First-principles data

Crystal  Space group  System  Method  Remark  Result
ordered Mg0.4Zn0.6S  R3m  shear strain of +3.38% between the [1-100] and [11-20] directions  HSE06  -  nearest-neighbor distance averaged over all atoms 2.371 Å; shortest Mg nearest-neighbour distance 2.409 Å; maximum distance from Mg to its first-shell neighbors 2.455 Å
V2MoMn  P4/mmm  -  r²SCAN  -  net spin moment 0.00 μB/atom
ordered Sr0.4Ca0.6GaSi  P-6m2  -  r²SCAN  -  plasma energy 3.40 eV; square root of the mean-square Fermi velocity 5.01 ×10⁵ m/s; ρ_0 × λ 22.1 ×10⁻¹⁶ Ω m²; minimum unscreened plasma frequency 2.43 eV; Drude plasma energy (maximum over directions) 3.80 eV; resistivity–mean free path product along the best axis 18.1 ×10⁻¹⁶ Ω m²
C2ClNO  P-1  -  PET-OMAD-S+D3(BJ) (machine-learned potential)  -  lowest optical-branch frequency at the BZ center (negative for an imaginary mode) 57.96 cm⁻¹
Fr3TlAs  Cmcm  -  r²SCAN+rVV10  -  hyperbolic bandwidth 0.34 eV; average imaginary part of the interband relative permittivity (800–2500 nm) 5.4
Mo4P3  Pnma  -  r²SCAN  -  Mo 4d partial density of states at the Fermi level per eV per Mo atom 0.77; P 3p partial density of states at the Fermi level per eV per P atom 0.082
M-yttrium niobate  -  Se_Nb, 1 in every 4 substituted  TPSS  -  total magnetic moment per cell 1 Bohr magnetons; maximum local spin moment 0.230 Bohr magnetons
YSbO3  R3m  -  LAK  -  conduction-band effective mass 0.65 m₀
Sn2AlTaO6  R-3  -  PBEsol  -  calculated minimum direct band gap 1.888 eV
ordered Ga0.75Al0.25N  Cm  Ga(2p) photoemission peak, reference: gallium, in space group 64  r²SCAN  -  E_B referred to the valence-band maximum (VBM) 1115.52 eV; binding energy shift ΔE_B -0.88 eV; initial-state shift -2.41 eV; final-state screening contribution to the chemical shift 1.53 eV
RbLiNpBr5  C2/c  -  r²SCAN+U  -  net spin moment 0.00 μB/atom
Y2RhSn  P4/mmm  -  r²SCAN  -  V_zz(Y) -1.24 ×10²¹ V/m²; asymmetry parameter of the electric field gradient at Y 0.00; V_zz(Rh) 2.55 ×10²¹ V/m²; asymmetry parameter of the electric field gradient at Rh 0.00; V_zz(Sn) -16.9 ×10²¹ V/m²; asymmetry parameter of the electric field gradient at Sn 0.00
a-Hf0.61Zr0.32Y0.07O1.96  -  -  r²SCAN+rVV10  a learned potential made the glass  mean Born effective charge (BEC) on hafnium atoms 5.01 e; mean Born effective charge (BEC) on oxygen atoms -2.53 e; mean Born effective charge (BEC) on yttrium atoms 3.99 e; mean Born effective charge (BEC) on zirconium atoms 5.12 e
Sc3AsTe2  C2/m  -  r²SCAN  -  σ_abs/V for a small spherical nanoparticle in water at λ = 400–700 nm 12 μm²/μm³; σ_abs/V for a small spherical nanoparticle in water at λ = 700–1350 nm 13 μm²/μm³
ordered Zn0.25Cd0.75AsP  P1  -  r²SCAN+rVV10  -  mean atomic volume 22.4 Å³/atom
Rb3CdH5  I4/mcm  -  r²SCAN + SOC  -  VB spin splitting 0.00 meV; valence-band linear Rashba/Dresselhaus spin-splitting coefficient 0.00 eV Å; magnitude of the conduction-band spin splitting 0.00 meV; k-linear conduction-band spin-splitting coefficient 0.00 eV Å